Task: estimate the DFT (r2SCAN) result for Ag6 F8 Mg1 in R-3, no. 148.
Answer: hole mass (in the ab plane) 14 m_e and hole mass (along c) 15 m_e